Calculations on TaSeS (P-3m1) with r2SCAN+rVV10 (remark: the magnetic order is undecided) yield a total spin moment of 0.76 μB/formula unit.
Calculations on Ti8LaCa6LiO24 (Pm) with r2SCAN yield a total magnetic moment per formula unit of 0.00 μ_B.